crystal	symmetry	system	method	result
MnFeSn intermetallic	P-3m1	-	r²SCAN	rigidity modulus 41 GPa; tensile modulus 109 GPa
A15 V3Pt	-	+1.6% equibiaxial strain in (001)	GGA-PBEsol	density of states N(E) averaged over approximately EF ± 0.2 eV 1.446 states/eV per atom; strain energy 9.916 meV/atom; mean biaxial stress (tension positive) 7.116 GPa
Co3TeO8	P63mc	-	r2SCAN+U	rigidity modulus 91.1 GPa; tensile modulus 227 GPa; lateral contraction ratio ν 0.25; density 5.86 g/cm^3; bulk modulus 150 GPa; universal anisotropic index 0.02
MgGeTeO6	P42nm	temperature: 300	Boltzmann equation in the hybrid HSE06	average κL at 300 K (HSE06, BTE) 23.32 W/m·K; phonon thermal conductivity κph in the direction where it is lowest, from the Boltzmann equation with HSE06 at 300 K 21.82 W/m·K; anisotropy factor κ_lat(max)/κ_lat(min) at T = 300 K from the BTE with the HSE06 hybrid functional 1.21; HSE06-BTE average phonon linewidth normalized by frequency at 300 K 0.83 %; off-diagonal share of the lattice thermal conductivity at 300 K in an HSE06 BTE calculation 1.49 %